Computed values

Formula; Symmetry; Functional; Electronic heat capacity coefficient γ [mJ/(mol K²)]
Fe2Te; #63; PBEsol+DMFT; 5.781